Simulation summary

Ba2As6O11 [P1] / DFT-r2SCAN / gravimetric heat capacity at constant volume (298 K): 0.416 J/g·K
B2 Hg3 O6 [R-3c] / r2SCAN+rVV10 / gravimetric heat capacity at constant volume (298 K): 0.260 J/g·K
Mg1 Te1 [Fm-3m] / r2SCAN+rVV10 / gravimetric heat capacity at constant volume (298 K): 0.316 J/g·K
Co1 O8 V3 [P1] / r2SCAN+U / gravimetric heat capacity at constant volume (298 K): 0.646 J/g·K
Ba1 S4 Sc2 [Pnma] / DFT-r2SCAN / gravimetric heat capacity at constant volume (298 K): 0.450 J/g·K
F1 N1 Si1 [Pmn21] / r2SCAN+rVV10 / gravimetric heat capacity at constant volume (298 K): 0.737 J/g·K
B2 Ba1 Mg1 O5 [P21/c] / DFT-r2SCAN / gravimetric heat capacity at constant volume (298 K): 0.542 J/g·K
Br4 Ca1 Li2 [C2/m] / r2SCAN+rVV10 / gravimetric heat capacity at constant volume (298 K): 0.437 J/g·K